{"compound": "SrAl2H2", "space_group": "P-3m1, trigonal", "method": "r²SCAN", "mean phonon frequency [cm-1]": 493, "Debye temperature of the mean phonon frequency [K]": 945, "widest phonon gap [cm-1]": 595, "zero point energy [meV/atom]": 91.6, "isochoric specific heat at 298 K [J/(g K)]": 0.584}
{"compound": "Y2WO6", "space_group": "P212121, orthorhombic", "system": "neutral tungsten vacancy (VW), under W-rich growth conditions, 4a site at x = 0.07, y = 0.48, z = 0.06", "method": "r²SCAN", "unrelaxed formation energy [eV]": 19.13}
{"compound": "CrCoRuGa", "space_group": "F-43m, cubic", "method": "r²SCAN", "electrons per atom (filled shells, Ga 4s)": 1.2, "band centre from the Fermi level (filled shells, Ga 4s) [eV]": -7.50, "electrons per atom (filled shells, Ga 4p)": 2.4, "band centre from the Fermi level (filled shells, Ga 4p) [eV]": -3.90}
{"compound": "BiInIrO6", "space_group": "P-31c, trigonal", "method": "r²SCAN", "computed band gap with spin-orbit coupling [eV]": 0.00}
{"compound": "AuInSn", "space_group": "Pnma, orthorhombic", "method": "r²SCAN", "energy of formation [eV/atom]": -0.2}
{"compound": "wolframite InTaO4", "space_group": "P2/c, monoclinic", "system": "tantalum interstitial (Ta_i)", "method": "r2SCAN with HSE06 band edges", "remark": "further charges may be stable", "emission width at 300 K (hole capture at charge +3) [eV]": 0.67}
{"compound": "K2SiO2(NH2)2", "space_group": "P21/c, monoclinic", "system": "holes in the valence band", "method": "HSE06 + SOC", "remark": "The holes are so heavy that they may hop rather than move in bands, which the calculation assumes", "highest power factor over relaxation time (300 K) [×10¹⁰ W/(m K² s)]": 6.5, "highest power factor over relaxation time (600 K) [×10¹⁰ W/(m K² s)]": 6.9, "highest power factor over relaxation time (900 K) [×10¹⁰ W/(m K² s)]": 6.4}
{"compound": "Hf2ZnAs", "space_group": "P21/m, monoclinic", "method": "r²SCAN", "electrons per atom (filled shells, As 4p)": 3.8, "band centre from the Fermi level (filled shells, As 4p) [eV]": -4.64}
{"compound": "V2WCr", "space_group": "P4/mmm, tetragonal", "method": "r²SCAN", "states at the Fermi level per eV per atom of its element (V 3d)": 0.90, "states at the Fermi level per eV per atom of its element (W 5d)": 0.60, "states at the Fermi level per eV per atom of its element (Cr 3d)": 0.66}
{"compound": "CdSiP2", "space_group": "I-42d, tetragonal", "system": "antisite phosphorus on the cadmium sublattice (PCd)", "method": "r2SCAN with HSE06 band edges", "transition level above valence band (0/-1) [eV]": 1.42, "transition level below conduction band (0/-1) [eV]": 0.59}
{"compound": "Sc6BBi2", "space_group": "Fm-3m, cubic", "method": "r²SCAN", "plasma frequency [eV]": 2.06, "rms Fermi velocity [×10⁵ m/s]": 2.17, "resistivity times mean free path [×10⁻¹⁶ Ω m²]": 31.9, "spin polarisation of current [%]": -8}
{"compound": "ZrNi2Si2", "space_group": "I4/mmm, tetragonal", "system": "under biaxial strain of -2.25% in the (110) plane, other dimensions fixed", "method": "HSE06", "computed band gap [eV]": 0.0}
{"compound": "Ca3In2As4", "space_group": "Pnnm, orthorhombic", "method": "r2SCAN and r2SCAN+rVV10", "static permittivity": 19}
{"compound": "Mg3MnO2(BO3)2", "space_group": "C2/m, monoclinic", "system": "calculated at 600 K", "method": "r2SCAN+U", "frequency below which heat is carried in 100 nm grains (50%) [cm-1]": 159, "frequency below which heat is carried in 100 nm grains (90%) [cm-1]": 331}
{"compound": "MnAg2Sn", "space_group": "Fm-3m, cubic", "system": "with the lattice vectors of MnPd2Sn", "method": "r²SCAN", "largest spin moment on one atom [μB]": 4.042}
{"compound": "Sc2AsSe", "space_group": "P63/mmc, hexagonal", "method": "r²SCAN", "resistivity at 300 K (a) [μΩ cm]": 20, "resistivity at 300 K (c) [μΩ cm]": 77}